- tetragonal NaAgMgSnS₄ [#82]: MACE-MPA-0 (machine-learned potential) volume of the unit cell 408.4 Å³, number of atoms in the cell 16, volume per atom 25.52 Å³
- Mg8Hg8Zn16SeS31 [Cm]: r2SCANh volume of the unit cell 2794 Å³, number of atoms in the cell 128
- Sc5Ir2In4 [Pbam]: r²SCAN volume of the unit cell 450.6 Å³, number of formula units Z 2, volume per atom 20.48 Å³
- monoclinic In₅AlAs₆ [#6]: HSE06 volume of the unit cell 328.7 Å³, number of atoms in the cell 12, volume per atom 27.39 Å³
- Li2ReSe3 [R-3c]: N12 volume of the unit cell (hexagonal axes) 591.9 Å³, number of formula units Z 6
- monoclinic Al₄As₂Se₃ [#9]: r²SCAN volume of the unit cell (36 atoms) 874.1 Å³, volume per atom 24.28 Å³
- hexagonal LaCo₃Zn₂ [#191]: r²SCAN volume of the unit cell 94.26 Å³, number of formula units Z 1
- monoclinic RuCoSn₂ [#4]: SevenNet-0 (machine-learned potential) volume of the unit cell 135.4 Å³, number of atoms in the cell 8
- tetragonal CsGeFI₂ [#123]: PBEsol volume of the unit cell (5 atoms) 161.4 Å³
- tetragonal LaYBi [#129]: PET-MAD-S 1.6 (machine-learned potential) volume of the unit cell 193.1 Å³, number of atoms in the cell 6, volume per atom 32.19 Å³
- Ca2MgNi2 [Immm]: PBEsol volume of the unit cell 202.7 Å³, number of atoms in the cell 10
- tetragonal RbNa₂SbS₄ [#121]: r2SCAN+rVV10 volume of the unit cell (16 atoms) 444.3 Å³
- cubic Ca₂RuAlO₆ [#225]: PBEsol (remark: not the ground state; doubtful) volume of the unit cell (Z = 4) 429.3 Å³, volume per atom 10.73 Å³
- chalcopyrite AgInTe₂: PBEsol volume of the unit cell (16 atoms) 528.1 Å³
- orthorhombic InAlCl₄ [#52]: HSE06 volume of the unit cell 782.9 Å³, number of formula units Z 4, volume per atom 32.62 Å³
- tetragonal Sc₂Pt₈P [#123]: r²SCAN volume of the unit cell 172.4 Å³, number of formula units Z 1, volume per atom 15.67 Å³